First-principles data

Crystal, Symmetry, Functional, Result
FeVN2Br2, "P-6m2, hexagonal", rev-vdW-DF2, cell volume 99.92 Å³; number of atoms in the cell 6
Cs2ZrClBr5, "I4mm, tetragonal", PBEsol, cell volume (Z = 2) 620.1 Å³
Zn2SnO4, "I-42m, tetragonal", rigid-ion Morse (force field), cell volume 195.8 Å³; number of formula units Z 2
In3Al2P4As, "R3m, rhombohedral", r2SCAN+D4, "cell volume (hexagonal axes, 30 atoms) 715.6 Å³"